formula	symmetry	method	result
copper tungsten selenide Cu3WSe5	P-3	r2SCAN+rVV10	cell volume 1452 Å³; number of formula units Z 8
silver bismuth copper oxide Ag3BiCu3O8	R-3m	r²SCAN	unit-cell volume (hexagonal axes, 45 atoms) 689.0 Å³